First-principles data

1. CrFeIrPt (space group Pmm2), 2/2 SL: DFT-r2SCAN (remark: not the ground state) average nearest-neighbor distance around Pt (CN = 12) 2.738 Å